Computed values

r²SCAN predicts that ZnMg2Sc in No. 139 has a volume of the unit cell (16 atoms) of 323.2 Å³.
LDA predicts that Ru2HfSi2 in No. 139 has a volume of the unit cell (10 atoms) of 149.6 Å³.
GGA-PBEsol predicts that Al3Ni3Co2 in No. 123 has a volume of the unit cell of 89.94 Å³, a number of formula units Z of 1 and a volume per atom of 11.24 Å³.
r²SCAN+rVV10 gives MgBa2TeS2 in No. 62 a volume of the unit cell of 732.2 Å³ and a number of formula units Z of 4.
r²SCAN gives Zn2Sb in No. 12 a volume of the unit cell of 238.8 Å³ and a number of atoms in the cell of 12.
HSE gives Ti3C in Cmmm a volume of the unit cell of 114.7 Å³ and a number of formula units Z of 2.
LDA gives Sn2Cu3Ag3 in No. 25 a volume of the unit cell of 126.4 Å³ and a number of atoms in the cell of 8.
MACE-MPA-0 (machine-learned potential) predicts that Cd2SSe in P3m1 has a volume of the unit cell of 113.0 Å³ and a number of formula units Z of 1.
r²SCAN+rVV10 predicts that NbAgCs2Te4 in No. 70 has a volume of the unit cell of 2568 Å³ and a number of atoms in the cell of 64.
r²SCAN+rVV10 predicts that Mo2STe3 in No. 44 has a volume of the unit cell of 578.2 Å³, a number of formula units Z of 4 and a volume per atom of 24.09 Å³.
r²SCAN gives Sc2MoFe3 in P63/mmc a volume of the unit cell (12 atoms) of 184.6 Å³ and a volume per atom of 15.38 Å³.
r²SCAN gives InCu2BSe4 in No. 121 a volume of the unit cell (Z = 2) of 325.8 Å³.
HSE gives Ti4PtAg in P4/mmm a volume of the unit cell (Z = 1) of 99.32 Å³.
PET-MAD-S 1.6 (machine-learned potential) predicts that W2SrBaO8 in No. 119 has a volume of the unit cell of 435.5 Å³ and a number of formula units Z of 2.
r²SCAN gives Ag3AuBa2Ge4 in No. 115 a volume of the unit cell (Z = 1) of 230.3 Å³.
r²SCAN gives ZrKS2F in No. 11 a volume of the unit cell (Z = 2) of 232.4 Å³ and a volume per atom of 23.24 Å³.